DFT results

r²SCAN+rVV10 gives C8H24FeN2Se10Sn4 (I-4) an average electron effective mass of 0.69 mₑ.
hybrid DFT (HSE06) gives SrS3 (Aea2) (under biaxial strain of +1.2% in the (001) plane) (remark: doubtful: two programs disagree under PBEsol) an average electron effective mass of 0.80 mₑ.